N-type carriers in tetragonal Sr<sub>8</sub>P<sub>5</sub>F (I-4, No. 82) was studied in r2SCAN + SOC, where its Seebeck coefficient at 900 K and a carrier concentration of 1e+18 cm⁻³ equals -553 uV/K, its Seebeck coefficient at 900 K and a carrier concentration of 1e+19 cm⁻³ equals -357 uV/K, its Seebeck coefficient at 900 K and a carrier concentration of 1e+20 cm⁻³ equals -178 uV/K and its Seebeck coefficient at 900 K and a carrier concentration of 1e+21 cm⁻³ equals -51 uV/K. Within DFT-r2SCAN, monoclinic NaAl<sub>2</sub>O<sub>2</sub>(PO<sub>4</sub>) (C2/c, No. 15) is found to have an effective mass of electrons at an angle of 5° to the normal of the ab plane of 0.46 m₀, a m<sub>e</sub>*[010] of 0.48 m₀ and a m<sub>e</sub>* (5° from [100]) of 0.52 m₀. Within DFT-r2SCAN, KNaTiO3 (C2/c) (at 600 K) is found to have a phonon thermal conductivity in the a direction inside one 100 nm grain of 1.6 W m⁻¹ K⁻¹, a b-axis lattice thermal conductivity of a single 100 nm grain of 1.5 W m⁻¹ K⁻¹ and a lattice contribution to the thermal conductivity along c within one grain of size 100 nm of 3.1 W m⁻¹ K⁻¹. orthorhombic PbCuScS<sub>3</sub> (Cmcm, No. 63) was studied in DFT-r2SCAN, where its electron density-of-states effective mass equals 2.0 m₀, its effective density of states in the conduction band at 300 K equals 6.9e+19 cm⁻³, its energy separation to the next conduction band equals 0.19 eV, its m<sub>h</sub>* equals 1.1 m₀, its m<sub>h</sub>* (DOS) equals 1.8 m₀ and its N<sub>v</sub> at 300 K equals 6.3e+19 cm⁻³.